BaSr5O6 (C2/m), free carriers (electrons); r2SCAN + SOC; (PF/τ)_max (300 K): 11 ×10¹⁰ W/(m K² s); (PF/τ)_max (600 K): 30 ×10¹⁰ W/(m K² s); (PF/τ)_max (900 K): 52 ×10¹⁰ W/(m K² s)
Y2GeO4(CO3) (P-1), electrons; HSE06 + SOC; (PF/τ)_max (300 K): 3.1 ×10¹⁰ W/(m K² s); (PF/τ)_max (600 K): 8.5 ×10¹⁰ W/(m K² s); (PF/τ)_max (900 K): 14 ×10¹⁰ W/(m K² s)
cubic zinc fluorozirconate, free holes; HSE06 + SOC; (PF/τ)_max (300 K): 59 ×10¹⁰ W/(m K² s); (PF/τ)_max (600 K): 93 ×10¹⁰ W/(m K² s); (PF/τ)_max (900 K): 110 ×10¹⁰ W/(m K² s)
Ta3O6N (Cm), free holes; r2SCAN + SOC; (PF/τ)_max (300 K): 6.6 ×10¹⁰ W/(m K² s); (PF/τ)_max (600 K): 7.2 ×10¹⁰ W/(m K² s); (PF/τ)_max (900 K): 7.6 ×10¹⁰ W/(m K² s)
Bi2SeS2 (R-3m), free holes; r2SCAN + SOC (remark: The undoped crystal's own electrons and holes change the coefficient by 10 μV/K or more up to 10¹⁹ per cm³ at 600 K and up to 10²⁰ at 900 K, and the second set's often at heavier doping and lower temperature too. Those values, of which some even have their sign reversed, hang on the gap, and on giving electrons and holes the same relaxation time. r2SCAN usually makes a gap too narrow. HSE06 gives these bands a gap of 0.62 eV); (PF/τ)_max (300 K): 27 ×10¹⁰ W/(m K² s); (PF/τ)_max (600 K): 59 ×10¹⁰ W/(m K² s); (PF/τ)_max (900 K): 91 ×10¹⁰ W/(m K² s)
BaIr4S8 (C2/m), free carriers (electrons); r2SCAN + SOC (remark: The undoped crystal's own electrons and holes change the coefficient by 10 μV/K or more up to 10¹⁹ per cm³ at 900 K, and the second set's often at heavier doping and lower temperature too. Those values hang on the gap, and on giving electrons and holes the same relaxation time. r2SCAN usually makes a gap too narrow. HSE06 gives these bands a gap of 1.61 eV); (PF/τ)_max (300 K): 7.6 ×10¹⁰ W/(m K² s); (PF/τ)_max (600 K): 13 ×10¹⁰ W/(m K² s); (PF/τ)_max (900 K): 13 ×10¹⁰ W/(m K² s)
wollastonite (monocalcium silicate) (P-1), free holes; HSE06 + SOC (remark: The holes are so heavy that they may hop rather than move in bands, which the calculation assumes); (PF/τ)_max (300 K): 4.3 ×10¹⁰ W/(m K² s); (PF/τ)_max (600 K): 5.7 ×10¹⁰ W/(m K² s); (PF/τ)_max (900 K): 6.6 ×10¹⁰ W/(m K² s)
matlockite-type neodymium oxide chloride, free carriers (electrons); r2SCAN + SOC; peak τ-scaled power factor σS²/τ at 300 K under the constraint abs(S) ≥ 100 μV K⁻¹: 3.1 ×10¹⁰ W/(m K² s); peak τ-scaled power factor σS²/τ at 600 K under the constraint abs(S) ≥ 100 μV K⁻¹: 8.8 ×10¹⁰ W/(m K² s)
Hg4BeSe5 (I-4), free holes; r2SCAN + SOC (remark: The undoped crystal's own electrons and holes change the coefficient by 10 μV/K or more up to 10¹⁹ per cm³ at 300 K, up to 10¹⁹ at 600 K and up to 10²⁰ at 900 K, and the second set's often at heavier doping and lower temperature too. Those values, of which some even have their sign reversed, hang on the gap, and on giving electrons and holes the same relaxation time. r2SCAN usually makes a gap too narrow. HSE06 gives these bands a gap of 0.50 eV); peak τ-scaled power factor σS²/τ at 300 K under the constraint abs(S) ≥ 100 μV K⁻¹: 6.3 ×10¹⁰ W/(m K² s); peak τ-scaled power factor σS²/τ at 600 K under the constraint abs(S) ≥ 100 μV K⁻¹: 25 ×10¹⁰ W/(m K² s)
Ca2Sb2O2Se3 (C2/m), free carriers (electrons); r2SCAN + SOC (remark: The undoped crystal's own electrons and holes change the coefficient by 10 μV/K or more up to 10¹⁸ per cm³ at 600 K and up to 10¹⁹ at 900 K, and the second set's often at heavier doping and lower temperature too. Those values hang on the gap, and on giving electrons and holes the same relaxation time. r2SCAN usually makes a gap too narrow. HSE06 gives these bands a gap of 0.63 eV); peak τ-scaled power factor σS²/τ at 300 K under the constraint abs(S) ≥ 100 μV K⁻¹: 9.4 ×10¹⁰ W/(m K² s); peak τ-scaled power factor σS²/τ at 600 K under the constraint abs(S) ≥ 100 μV K⁻¹: 55 ×10¹⁰ W/(m K² s)
post-aragonite barium carbonate, free holes; HSE06 + SOC; (PF/τ)_max (300 K): 13 ×10¹⁰ W/(m K² s); (PF/τ)_max (600 K): 30 ×10¹⁰ W/(m K² s); (PF/τ)_max (900 K): 39 ×10¹⁰ W/(m K² s)
Ta2O5 (Pmma), electrons; HSE06 + SOC; (PF/τ)_max (300 K): 7.2 ×10¹⁰ W/(m K² s); (PF/τ)_max (600 K): 23 ×10¹⁰ W/(m K² s); (PF/τ)_max (900 K): 43 ×10¹⁰ W/(m K² s)
strontium niobium oxynitride (Ima2), free carriers (electrons); r2SCAN + SOC (remark: The undoped crystal's own electrons and holes change the coefficient by 10 μV/K or more up to 10¹⁸ per cm³ at 900 K, and the second set's often at heavier doping and lower temperature too. Those values hang on the gap, and on giving electrons and holes the same relaxation time. r2SCAN usually makes a gap too narrow. HSE06 gives these bands a gap of 1.37 eV); (PF/τ)_max (300 K): 9.6 ×10¹⁰ W/(m K² s); (PF/τ)_max (600 K): 24 ×10¹⁰ W/(m K² s); (PF/τ)_max (900 K): 49 ×10¹⁰ W/(m K² s)
niobium dioxide fluoride (Ima2), free carriers (electrons); HSE06 + SOC; (PF/τ)_max (300 K): 15 ×10¹⁰ W/(m K² s); (PF/τ)_max (600 K): 30 ×10¹⁰ W/(m K² s); (PF/τ)_max (900 K): 48 ×10¹⁰ W/(m K² s)
Cu2CdSiS4 (Pmn21), holes; r2SCAN + SOC; peak τ-scaled power factor σS²/τ at 300 K under the constraint abs(S) ≥ 100 μV K⁻¹: 8.7 ×10¹⁰ W/(m K² s)
anti-Ruddlesden–Popper Ca4Bi2O, free carriers (electrons); r2SCAN + SOC (remark: The undoped crystal's own electrons and holes change the coefficient by 10 μV/K or more up to 10¹⁸ per cm³ at 900 K, and the second set's often at heavier doping and lower temperature too. Those values hang on the gap, and on giving electrons and holes the same relaxation time. r2SCAN usually makes a gap too narrow. HSE06 gives these bands a gap of 0.87 eV); peak τ-scaled power factor σS²/τ at 300 K under the constraint abs(S) ≥ 100 μV K⁻¹: 2.7 ×10¹⁰ W/(m K² s); peak τ-scaled power factor σS²/τ at 600 K under the constraint abs(S) ≥ 100 μV K⁻¹: 8.2 ×10¹⁰ W/(m K² s); peak τ-scaled power factor σS²/τ at 900 K under the constraint abs(S) ≥ 100 μV K⁻¹: 23 ×10¹⁰ W/(m K² s)
calcium selenate (Cmce), free carriers (electrons); r2SCAN + SOC; (PF/τ)_max (300 K): 3.1 ×10¹⁰ W/(m K² s); (PF/τ)_max (600 K): 8.4 ×10¹⁰ W/(m K² s); (PF/τ)_max (900 K): 15 ×10¹⁰ W/(m K² s)
BaSrTe4 (P4/nbm), free holes; HSE06 + SOC; (PF/τ)_max (300 K): 3.7 ×10¹⁰ W/(m K² s); (PF/τ)_max (600 K): 10 ×10¹⁰ W/(m K² s); (PF/τ)_max (900 K): 18 ×10¹⁰ W/(m K² s)
Na2UF8 (I4/mmm), holes; r2SCAN + SOC (remark: The holes are so heavy that they may hop rather than move in bands, which the calculation assumes); (PF/τ)_max (300 K): 7.6 ×10¹⁰ W/(m K² s); (PF/τ)_max (600 K): 12 ×10¹⁰ W/(m K² s); (PF/τ)_max (900 K): 12 ×10¹⁰ W/(m K² s)
CaCu2O2 (I41/amd), holes; r2SCAN + SOC; (PF/τ)_max (300 K): 9.5 ×10¹⁰ W/(m K² s); (PF/τ)_max (600 K): 15 ×10¹⁰ W/(m K² s); (PF/τ)_max (900 K): 15 ×10¹⁰ W/(m K² s)
HgCd4S5 (R3m), free carriers (electrons); r2SCAN + SOC; (PF/τ)_max (300 K): 1.4 ×10¹⁰ W/(m K² s); (PF/τ)_max (600 K): 3.7 ×10¹⁰ W/(m K² s); (PF/τ)_max (900 K): 6.4 ×10¹⁰ W/(m K² s)
TeOF2 (P2_1), free carriers (electrons); HSE06 + SOC; (PF/τ)_max (300 K): 5.7 ×10¹⁰ W/(m K² s); (PF/τ)_max (600 K): 12 ×10¹⁰ W/(m K² s); (PF/τ)_max (900 K): 17 ×10¹⁰ W/(m K² s)
Sr3(BO3)P (P6_3/mmc), free holes; r2SCAN + SOC; (PF/τ)_max (300 K): 30 ×10¹⁰ W/(m K² s); (PF/τ)_max (600 K): 44 ×10¹⁰ W/(m K² s)
Ba2Ta2O7 (Cmcm), electrons; HSE06 + SOC; (PF/τ)_max (300 K): 5.6 ×10¹⁰ W/(m K² s); (PF/τ)_max (600 K): 16 ×10¹⁰ W/(m K² s); (PF/τ)_max (900 K): 27 ×10¹⁰ W/(m K² s)